HgGaSbTe (R3m) by r²SCAN+rVV10, harmonic => single-axis r.m.s. atomic displacement √⟨u²⟩ of Te at T = 298 K (r2SCAN with van der Waals correction) 0.1432 Å
K2ZnTe2 (Ibam) by r²SCAN+rVV10, harmonic => single-axis r.m.s. atomic displacement √⟨u²⟩ of Te at T = 298 K (r2SCAN with van der Waals correction) 0.1406 Å